DFT results

## BaSnSi2O6 (Cmcm, orthorhombic)
r2SCAN results
stiffness coefficient c44: 37.6 GPa
stiffness coefficient c55: 37.1 GPa
stiffness coefficient c66: 23.5 GPa

## BaYPuO6 (P-31c, trigonal)
r2SCAN results
stiffness coefficient c11: 161 GPa
stiffness coefficient c12: 93.5 GPa
stiffness coefficient c13: 46.7 GPa
stiffness coefficient c33: 64.6 GPa
stiffness coefficient c44: 31.7 GPa
stiffness coefficient c15: 11.4 GPa

## Sr2Mg3Pt2 (C2/m, monoclinic)
r2SCAN results
stiffness coefficient c46: 0.2 GPa

## Ba3SiS5 (I4/mcm, tetragonal)
r²SCAN+rVV10 results
stiffness coefficient c11: 69.2 GPa
stiffness coefficient c12: 26.1 GPa
stiffness coefficient c13: 37.3 GPa
stiffness coefficient c33: 79.4 GPa
stiffness coefficient c44: 38.3 GPa
stiffness coefficient c66: 27.6 GPa

## Ba3Ga2Se6 (C2/c)
r²SCAN+rVV10 results
stiffness coefficient c46: -1.6 GPa

## Re2O4Cl5 (P1, triclinic)
r²SCAN+rVV10 results
stiffness coefficient c24: -3.1 GPa
stiffness coefficient c25: -1.8 GPa
stiffness coefficient c26: -0.1 GPa
stiffness coefficient c34: 0.1 GPa
stiffness coefficient c35: -1.2 GPa
stiffness coefficient c36: -1.2 GPa

## BaTi4S8 (R-3m)
r2SCAN results
stiffness coefficient c11: 114 GPa
stiffness coefficient c12: 19.3 GPa
stiffness coefficient c13: 16.8 GPa
stiffness coefficient c33: 61.6 GPa
stiffness coefficient c44: 15.1 GPa
stiffness coefficient c14: -6.3 GPa

## Ti3Ru2Pd (P4/mmm, tetragonal)
r2SCAN results
stiffness coefficient c11: 338 GPa
stiffness coefficient c12: 117 GPa
stiffness coefficient c13: 179 GPa
stiffness coefficient c33: 218 GPa
stiffness coefficient c44: 77.5 GPa
stiffness coefficient c66: 70.3 GPa

## Ca3Mo2O7 (Cc, monoclinic)
r²SCAN+U and HSE06 results
stiffness coefficient c46: -3.5 GPa

## Y3Ni4Ga2 (C2/m, monoclinic)
r2SCAN results
stiffness coefficient c46: 11.2 GPa

## Ti2Se3 (P21/m)
r2SCAN results
stiffness coefficient c11: 91.3 GPa
stiffness coefficient c12: 24.6 GPa
stiffness coefficient c13: 36.1 GPa
stiffness coefficient c22: 122 GPa
stiffness coefficient c23: 30.8 GPa
stiffness coefficient c33: 107 GPa

## BaMg9Ag3 (C2/m, monoclinic)
r2SCAN results
stiffness coefficient c44: 34.1 GPa
stiffness coefficient c55: 14.9 GPa
stiffness coefficient c66: 12.6 GPa
stiffness coefficient c15: -2.1 GPa
stiffness coefficient c25: -3.7 GPa
stiffness coefficient c35: 0.0 GPa

## NH4FeBP2O8(OH) (P21/c)
r²SCAN+U results
stiffness coefficient c46: 19.4 GPa

## C16H14CdN2O6 (C2/c, monoclinic)
r²SCAN+rVV10 results
stiffness coefficient c11: 18.5 GPa
stiffness coefficient c12: 14.2 GPa
stiffness coefficient c13: 13.9 GPa
stiffness coefficient c22: 51.8 GPa
stiffness coefficient c23: 25.7 GPa
stiffness coefficient c33: 46.1 GPa

## Ba2SnP2 (P21/c, monoclinic)
r²SCAN+rVV10 results
stiffness coefficient c44: 19.2 GPa
stiffness coefficient c55: 20.9 GPa
stiffness coefficient c66: 30.8 GPa
stiffness coefficient c15: 2.3 GPa
stiffness coefficient c25: -9.7 GPa
stiffness coefficient c35: 13.7 GPa

## CsInBr3 (P-1, triclinic)
r²SCAN+rVV10 results
stiffness coefficient c44: 4.8 GPa
stiffness coefficient c55: 4.9 GPa
stiffness coefficient c66: 5.1 GPa
stiffness coefficient c14: 0.3 GPa
stiffness coefficient c15: 2.4 GPa
stiffness coefficient c16: -0.7 GPa

## Li2Eu5O8 (C2/m, monoclinic)
r2SCAN results
stiffness coefficient c46: -19.5 GPa

## C5H8O5Zn (P21/c, monoclinic)
r²SCAN+rVV10 results
stiffness coefficient c11: 28.2 GPa
stiffness coefficient c12: 12.9 GPa
stiffness coefficient c13: 14.1 GPa
stiffness coefficient c22: 81.6 GPa
stiffness coefficient c23: 26.3 GPa
stiffness coefficient c33: 44.7 GPa

## YRuSi (Pnma, orthorhombic)
r2SCAN results
stiffness coefficient c44: 71.3 GPa
stiffness coefficient c55: 43.0 GPa
stiffness coefficient c66: 84.9 GPa

## ZrPdPtZn (I-4m2, tetragonal)
r2SCAN results
stiffness coefficient c11: 194 GPa
stiffness coefficient c12: 156 GPa
stiffness coefficient c13: 156 GPa
stiffness coefficient c33: 253 GPa
stiffness coefficient c44: 70.2 GPa
stiffness coefficient c66: 86.3 GPa

## Y3Au2Sn4 (C2/m, monoclinic)
r2SCAN results
stiffness coefficient c44: 19.3 GPa
stiffness coefficient c55: 28.6 GPa
stiffness coefficient c66: 53.1 GPa
stiffness coefficient c15: -10.8 GPa
stiffness coefficient c25: -8.4 GPa
stiffness coefficient c35: -29.2 GPa

## Cu2Si2AsP3 (C2, monoclinic)
r2SCAN results
stiffness coefficient c11: 148 GPa
stiffness coefficient c12: 82.1 GPa
stiffness coefficient c13: 68.7 GPa
stiffness coefficient c22: 101 GPa
stiffness coefficient c23: 85.0 GPa
stiffness coefficient c33: 150 GPa

## La5YAg6 (Cmmm, orthorhombic)
r2SCAN results
stiffness coefficient c11: 82.7 GPa
stiffness coefficient c12: 38.1 GPa
stiffness coefficient c13: 48.7 GPa
stiffness coefficient c22: 83.8 GPa
stiffness coefficient c23: 48.5 GPa
stiffness coefficient c33: 74.2 GPa

## Ba8Pd2Pt (C2/m, monoclinic)
r2SCAN results
stiffness coefficient c11: 19.0 GPa
stiffness coefficient c12: 18.2 GPa
stiffness coefficient c13: 9.5 GPa
stiffness coefficient c22: 24.7 GPa
stiffness coefficient c23: 10.7 GPa
stiffness coefficient c33: 29.3 GPa